Calculated properties

formula, space group, functional, min. optical phonon freq. at Γ (imag. as negative) [cm⁻¹], direction-averaged optical dielectric constant, orientationally averaged refractive index in the long-wavelength limit
ordered Hf0.25Ti0.75O2, Pm, r2SCAN, 24.24, 3.671, 1.916